Simulation summary

| compound | symmetry | method | remark | net moment per formula unit [μB] |
|---|---|---|---|---|
| tetragonal TaW2Co12 | #87 | DFT-PBEsol | another spin order may be lower | 10.32 |
| orthorhombic U5Si2B4 | #71 | DFT (r2SCAN) | - | 7.50 |
| rhombohedral WS2 | #166 | r²SCAN+rVV10 | - | 0.00 |
| hexagonal CoNiSi | #194 | DFT (LDA) | - | 0.00 |
| trigonal In3SbTe2 | #164 | r²SCAN+rVV10 | - | 0.00 |
| monoclinic Mn3Au11 | #12 | DFT (r2SCAN) | - | 0.00 |
| CrIr2Sn | Fm-3m | hybrid DFT (HSE06) | another spin order may be lower | 4.06 |
| Rb2Ca2Si2O7 | P-31m | r²SCAN+rVV10 | - | 0.00 |
| lacunar spinel V4GaS8 | #216 | SCAN | - | 5.00 |
| PbNiF6 | R-3 | DFT (r2SCAN) | - | 0.00 |
| monoclinic CaSc4In2S8 | #6 | r²SCAN+rVV10 | - | 0.00 |
| tetragonal Ir2HfGa | #139 | DFT-PBEsol | - | 0.00 |
| Ti4Co2Al3Ga3 | I4/mmm | DFT (r2SCAN) | another spin order may be lower | 1.29 |
| orthorhombic PbSc2Se4 | #62 | r²SCAN+rVV10 | - | 0.00 |
| orthorhombic CuZr2MoN4 | #36 | DFT (r2SCAN) | - | 0.00 |
| rhombohedral CsLaSe2 | #166 | r²SCAN+rVV10 | - | 0.00 |
| triclinic ZrTi7O16 | #1 | r²SCANh | - | 0.00 |
| TaIr5PtSn | P4/mmm | DFT (r2SCAN) | - | 0.00 |
| orthorhombic Al2VO5 | #63 | hybrid DFT (HSE06) | the magnetic order is undecided | 1.00 |
| tetragonal MgNiO2 | #123 | HSE12s | other calculations of this phase find no net moment | 2.0 |
| SrCuF4 | I4/mcm | TASK | other calculations of this phase find no net moment | 1.00 |
| cubic Mg2Co | #225 | DFT (r2SCAN) | - | 0.00 |
| tetragonal FePd2Au | #123 | DFT (r2SCAN) | - | 0.00 |
| tetragonal Zr6GeSi | #81 | DFT (r2SCAN) | the magnetic order is undecided | 0.50 |
| tetragonal Eu4GeSTe4 | #107 | DFT (r2SCAN) | another spin order may be lower | 27.97 |
| rhombohedral CrF3 | #167 | HSEsol | in its own antiferromagnetic order | 0.00 |
| tetragonal FeBi2 | #140 | DFT (r2SCAN) | - | 0.00 |
| CoZnTe2 | R3m | DFT (LDA) | another spin order may be lower | 1.00 |
| orthorhombic Cs2ZrO3 | #63 | DFT (r2SCAN) | - | 0.00 |
| rhombohedral Lu2Ni15Zn2 | #166 | DFT (r2SCAN) | - | 5.63 |
| monoclinic La3Th2UN6 | #12 | DFT (r2SCAN) | - | 0.00 |
| triclinic Mg8Ge7SiAs12P4 | #1 | r²SCANh | - | 0.00 |